Na3Mg3Hf6Ta2N14 (R3, #146) | DFT (PBEsol) | volume of the conventional unit cell (hexagonal axes) 939.1 Å³ | number of atoms in the cell 84
AlTiCN (P3m1) | DFT (r2SCAN) | volume of the conventional unit cell 44.09 Å³ | number of atoms in the cell 4
lead hafnium titanium oxide (Pb2HfTiO6) (R3m, #160) | PBE+U | volume of the conventional unit cell (hexagonal axes) 410.6 Å³ | number of formula units Z 3 | volume per atom 13.69 Å³
copper zinc antimonide (CuZnSb2) (P-3m1, #164) | DFT (r2SCAN) | volume of the conventional unit cell (Z = 1) 82.88 Å³
NbW2MoS8 (Pmm2) | r2SCAN+D3(BJ) | volume of the conventional unit cell 218.2 Å³ | number of formula units Z 1
CaCo2SiP (Fmm2, #42) | hybrid DFT (HSE06) | volume of the conventional unit cell 278.8 Å³ | number of formula units Z 4 | volume per atom 13.94 Å³
tantalum tungsten carbide (Ta3W2C5) (R-3m, #166) | PET-MAD-S 1.6 (machine-learned potential) | volume of the conventional unit cell (hexagonal axes, 30 atoms) 323.9 Å³
Sc2AlBN4 (Cm) | DFT (PBE) | volume of the conventional unit cell 182.5 Å³ | number of atoms in the cell 16
ordered Mg0.75Zn0.25Se0.25Te0.75 (Cm, #8) | hybrid DFT (HSE06) | volume of the conventional unit cell (16 atoms) 490.7 Å³
lithium tantalum niobium oxide (Li3TaNb2O9) (Cm, #8) | MACE-MPA-0+D3(BJ) (machine-learned potential) | volume of the conventional unit cell (Z = 2) 380.4 Å³
Al23GeB8N32 (P1, #1) | DFT (r2SCAN) | volume of the conventional unit cell 1239 Å³ | number of formula units Z 2
Ra2MgTeO6 (P63mc, #186) | DFT (r2SCAN) | volume of the conventional unit cell (Z = 2) 295.6 Å³
Ga3Al3As5Sb (P3m1, #156) | PET-OMat-S (machine-learned potential) | volume of the conventional unit cell 295.7 Å³ | number of atoms in the cell 12 | volume per atom 24.64 Å³
titanium dioxide (TiO2) (P42/nmc, #137) | MACE-MPA-0 (machine-learned potential) | volume of the conventional unit cell 62.83 Å³ | number of atoms in the cell 6 | volume per atom 10.47 Å³
copper nickel fluoride (Cu2NiF6) (P21/c, #14) | r2SCANh | volume of the conventional unit cell (Z = 2) 200.7 Å³ | volume per atom 11.15 Å³
cesium platinum phosphide (Cs2PtP2) (C2/m, #12) | DFT (r2SCAN) | volume of the conventional unit cell 1390 Å³ | number of formula units Z 8